Crystal; Symmetry; System; Theory; Work function [eV]
Mg4P6N12Se; I-43m, No. 217; (211) face, outermost layer half a layer of N, subsurface N; r2SCAN; 5.57
La3Ni3Si7; Amm2; (100) surface, ending in LaNi2Si4 over La2NiSi3; r2SCAN; 4.38
ErOsIr; Imma; (121) surface; r2SCAN; 3.99
YRu2Ge2; I4/mmm, No. 139; (001) face, outermost layer Ge, subsurface 2 Ru; r2SCAN; 4.98
RhPt; R-3m; (01-12) surface; r2SCAN; 5.48
L21 Rh2MnGe; -; (100) face, outermost layer MnGe, subsurface 2 Rh; r2SCAN; 3.86
MoRu7; P-6m2; (10-11) surface, ending in MoRu over 2 Ru; r2SCAN; 4.43
D03 Fe3Ga; Fm-3m, No. 225; (211) face; r2SCAN; 4.25
ScFe4Al8; I4/mmm, No. 139; (110) face, outermost layer half a layer of Fe, subsurface 2 Al; r2SCAN; 4.24
Ca3Mg2Ag; P4/mmm, No. 123; (110) face, 10.5 Å slab; LDA; 2.15
LaZn5; P6/mmm, No. 191; (20-21) face; r2SCAN; 3.60
MnCo4Ga5; P4/mmm, No. 123; (100) face, outermost layer half a layer of Ga, subsurface MnCo4; r2SCAN; 4.11
HfV3C4; R-3m, No. 166; (11-20) face, 6.0 Å slab; PBEsol; 4.05
PaAu3; Fm-3m, No. 225; (110) face; r2SCAN; 3.85
CaAuInGa; C2/m, No. 12; (110) face, 8.2 Å slab; SOGGA; 3.04
Nb3Al2C; P4132, No. 213; (001) face, 7.1 Å slab; LDA; 4.17
Sr2Ir; Fm-3m, No. 225; (110) face, outermost layer half a layer of Sr2Ir, subsurface Sr2Ir; r2SCAN; 2.48
Zr3P; Cmcm; (041) surface; r2SCAN; 3.52
CoNi4Be; P4/mmm, No. 123; (102) face; r2SCAN; 4.75
Mo2SbS2; P21/m, No. 11; (001) face, outermost layer S, subsurface Sb; r2SCAN; 5.15
FeNi2; Cmmm, No. 65; (311) face; r2SCAN; 4.98
HoFeCo; Imma; (110) surface; r2SCAN; 3.27
ZnGeSb2; Pmma, No. 51; (103) face; r2SCAN+rVV10; 4.31
Sc3GaO; Pm-3m, No. 221; (110) face; r2SCAN+rVV10; 2.94
FeSi; -; (110) film, about 14 Å thick, with Mn for the outermost Fe; rev-vdW-DF2; 5.01
Sc5Sb4Te; I4/m; (110) surface, ending in half a plane of ScTe over ScSb; r2SCAN+rVV10; 3.73
Y3Pd; Pnma, No. 62; (001) face, outermost layer Pd, subsurface Y; r2SCAN; 3.35
HfCuSi; Pnma, No. 62; (001) face; r2SCAN; 4.56
ReBe3; Pm-3m, No. 221; (111) face; PBEsol; 5.43
Fe2Pd6Ag; C2/m, No. 12; (001) face, 7.6 Å slab; r2SCAN; 4.27
Sc2PtCuGa4; Amm2, No. 38; (100) face, outermost layer Ga, subsurface ScCu; r2SCAN; 4.32
MnNi2Al3; P-3m1; (0001) surface; r2SCAN; 3.84